Computed values

CaAg$_2$Te$_2$ [No. 164] | r2SCAN+rVV10 | phonon entropy S$_{ph}$(50 K): 51.0 J/(mol K) | phonon entropy S$_{ph}$(100 K): 112.5 J/(mol K) | phonon entropy S$_{ph}$(200 K): 190.5 J/(mol K) | phonon entropy S$_{ph}$(298 K): 238.5 J/(mol K) | phonon entropy S$_{ph}$(600 K): 324.5 J/(mol K) | phonon entropy S$_{ph}$(1000 K): 388.0 J/(mol K)
La2Ag6Zn [P-3m1] | r2SCAN | energy above the convex hull: 77 meV per atom | atomisation energy per atom: 3.15 eV per atom | D(E$_F$): 0.62 per eV per atom | unenhanced Sommerfeld coefficient γ: 13.14 mJ/(mol K²) | density: 8.42 g cm⁻³
SrSc$_2$SiO$_6$ [No. 14] | PET-MAD, harmonic, at constant volume, on a structure that the potential relaxed and DFT didn't | constant-volume heat capacity C$_V$ at 298 K (MLIP, harmonic approximation): 182 J/(mol K)
PdPtSe2 [Pmmm] | PBEsol+DMFT | Sommerfeld parameter γ: 2.136 mJ/(mol K²)
Cu2CdSnTe3Se [Cm] | r2SCAN+rVV10 | isochoric molar heat capacity at 50 K: 90.4 J/(mol K) | isochoric molar heat capacity at 100 K: 152.8 J/(mol K) | isochoric molar heat capacity at 200 K: 185.6 J/(mol K) | isochoric molar heat capacity at 298 K: 192.8 J/(mol K) | isochoric molar heat capacity at 600 K: 197.6 J/(mol K) | isochoric molar heat capacity at 1000 K: 199.2 J/(mol K)
Sr$_6$MgIn [No. 139] | r2SCAN | energy above the convex hull: 38 meV per atom | atomisation energy per atom: 2.01 eV per atom | D(E$_F$): 0.72 per eV per atom | unenhanced Sommerfeld coefficient γ: 13.60 mJ/(mol K²) | density: 3.04 g cm⁻³
Sr$_3$Al$_2$Ge$_2$ [No. 71] | r2SCAN | phonon entropy S$_{ph}$(50 K): 31.5 J/(mol K) | phonon entropy S$_{ph}$(100 K): 97.3 J/(mol K) | phonon entropy S$_{ph}$(200 K): 194.6 J/(mol K) | phonon entropy S$_{ph}$(298 K): 259.0 J/(mol K) | phonon entropy S$_{ph}$(600 K): 378.0 J/(mol K) | phonon entropy S$_{ph}$(1000 K): 466.2 J/(mol K)
AgMnCr$_4$Se$_8$ [No. 216] | r2SCAN | phonon entropy S$_{ph}$(50 K): 50 J/(mol K) | phonon entropy S$_{ph}$(100 K): 161 J/(mol K) | phonon entropy S$_{ph}$(200 K): 349 J/(mol K) | phonon entropy S$_{ph}$(298 K): 476 J/(mol K) | phonon entropy S$_{ph}$(600 K): 713 J/(mol K) | phonon entropy S$_{ph}$(1000 K): 889 J/(mol K)
Ta5W4Al [P4/mmm] | r2SCAN | energy above the convex hull: 40 meV per atom | atomisation energy per atom: 7.66 eV per atom | D(E$_F$): 0.50 per eV per atom | unenhanced Sommerfeld coefficient γ: 11.7 mJ/(mol K²) | density: 16.49 g cm⁻³ | energy of formation including the spin-orbit interaction: -0.132 eV per atom
Na$_5$Ca$_4$(AsO$_4$)$_4$F [No. 82] | PBEsol, quasi-harmonic to first order, at constant pressure, with the electrons' part, if any | isobaric heat capacity C$_p$ at 300 K (PBEsol): 612 J/(mol K)
Ca6Sb2PS [P21/c] | r2SCAN+rVV10 | energy above the convex hull: 110 meV per atom | atomisation energy per atom: 3.94 eV per atom | D(E$_F$): 0.21 per eV per atom | unenhanced Sommerfeld coefficient γ: 5.1 mJ/(mol K²) | density: 3.08 g cm⁻³ | energy of formation including the spin-orbit interaction: -1.390 eV per atom
columbite TiO$_2$ | r2SCAN | isochoric molar heat capacity at 50 K: 3.9 J/(mol K) | isochoric molar heat capacity at 100 K: 16.8 J/(mol K) | isochoric molar heat capacity at 200 K: 41.7 J/(mol K) | isochoric molar heat capacity at 298 K: 55.2 J/(mol K) | isochoric molar heat capacity at 600 K: 68.7 J/(mol K) | isochoric molar heat capacity at 1000 K: 72.6 J/(mol K) [lab value: TiO2 (phase not stated): heat capacity 55.48 J/(mol K) (298 K)]
Ir$_3$Ni$_2$ [No. 166] | PBEsol+DMFT | Sommerfeld parameter γ: 20.885 mJ/(mol K²)
Fe2Co3 [P3m1] | PBEsol+DMFT | Sommerfeld parameter γ: 61.40 mJ/(mol K²)
ScHfZr4Si4 [P4/m] | r2SCAN | energy above the convex hull: 9 meV per atom | atomisation energy per atom: 6.08 eV per atom | D(E$_F$): 0.61 per eV per atom | unenhanced Sommerfeld coefficient γ: 14.3 mJ/(mol K²) | density: 6.24 g cm⁻³ | energy of formation including the spin-orbit interaction: -0.895 eV per atom
TlPb$_2$NpO$_8$ [No. 65] | r2SCAN | energy above the convex hull: 72 meV per atom | atomisation energy per atom: 4.49 eV per atom | D(E$_F$): 0.16 per eV per atom | unenhanced Sommerfeld coefficient γ: 4.4 mJ/(mol K²) | density: 9.23 g cm⁻³ | energy of formation including the spin-orbit interaction: -1.556 eV per atom